TiCoIrSn in F4̄3m, no. 216 by DFT-r2SCAN -> unit cell volume (16 atoms) 243.0 Å³
TaWN₂ in Pmm2, no. 25 by DFT-r2SCAN -> volume of the conventional unit cell 42.08 Å³, number of formula units Z 1, volume per atom 10.52 Å³
Sc₃Ag₃VSe₈ in R3̄m, no. 166 by PET-OMat-S (machine-learned potential) -> volume of the unit cell (hexagonal axes) 1040 Å³, number of formula units Z 3
SnTiS₂Te₂ in Imm2, no. 44 by DFT-PBEsol -> unit cell volume (Z = 4) 636.3 Å³
Zr₄Te₅Se in C2/m, no. 12 by r2SCAN+rVV10 -> cell volume 543.8 Å³, number of formula units Z 2
Ti₂ON in I4₁/amd, no. 141 by DFT-PBE -> unit cell volume (16 atoms) 156.3 Å³, volume per atom 9.770 Å³
YTeF in Cmcm by DFT (LDA) -> volume of the conventional unit cell (Z = 4) 277.8 Å³, volume per atom 23.15 Å³
Zr₃Co₂Cu₃ in P6̄2m, no. 189 by MACE-MPA-0 (machine-learned potential) -> volume of the conventional unit cell 127.8 Å³, number of formula units Z 1
Mn₂CN in P4̄m2, no. 115 by DFT-r2SCAN -> unit cell volume 43.72 Å³, number of atoms in the cell 4, volume per atom 10.93 Å³
Cu₇Tl in Fm3̄m, no. 225 by DFT (LDA) -> conventional cell volume 397.1 Å³, number of formula units Z 4
SrCdCu2As2 in P-3m1 by DFT-r2SCAN -> unit-cell volume 118.3 Å³, number of formula units Z 1
Mg₂Pt₃Pd₈ in P1̄, no. 2 by PET-MAD-S 1.6 (machine-learned potential) -> unit-cell volume (Z = 1) 196.7 Å³, volume per atom 15.13 Å³